crystal & space group & method & width of the energy range where the principal components of Re ε differ in sign [eV] & mean interband ε″ (800–2500 nm) \\
\hline
AgGa3Y2 & P63/mmc & r²SCAN & 0.00 & 34 \\
AuPd2Sr6 & P-31m & r²SCAN & 0.00 & 31 \\
Fe2PdRh3 & P4/mmm & r²SCAN & 0.00 & 45 \\
Ba3Ga9Rh2 & Immm & r²SCAN & 0.00 & 33 \\
Ca3Rh4Sn2 & C2/m & r²SCAN & 0.00 & 27 \\
La3Pd4Sn4 & Immm & r²SCAN & 0.00 & 34 \\
IrNiZn & C2/m & r²SCAN & 0.00 & 57 \\
C2Hf4PSi & P-6m2 & r²SCAN & 0.06 & 26 \\
Mg4PdSn & C2/c & r²SCAN & 0.00 & 49 \\
Mg4Ni3In8 & P-4m2 & r²SCAN & 0.00 & 59 \\
InMg2Pd4Sb & R-3m & r²SCAN & 0.00 & 22 \\